Simulation summary

K4Mn2O5 (P21/c) by DFT (r2SCAN) (remark: another spin order may be lower) => total magnetic moment 8.00 μB per formula unit
rhombohedral TlCrO₂ (R3̄m, No. 166) by DFT (r2SCAN) => total magnetic moment per formula unit 2.81 μB
orthorhombic Fe₂Pt₃Ni₃ (Pmmm, No. 47) by DFT (PBE) => total spin moment 9.44 μB per formula unit
monoclinic PbTi₂O₆ (C2/m, No. 12) by DFT (r2SCAN) => total spin moment per formula unit 0.00 μB
WCo (Pm-3m) by LDA (VWN) => total spin moment 0.00 μB/formula unit
BaAg2Tl (P63/mmc) by DFT (r2SCAN) => net moment per formula unit 0.00 μB
triclinic Mg₁₆Ge₇Si₈CN₃₂ (P1, No. 1) by r²SCANh => magnetic moment per formula unit 0.00 μB
orthorhombic TiV₄Al (Cmmm, No. 65) by DFT (r2SCAN) => net moment per formula unit 0.00 μB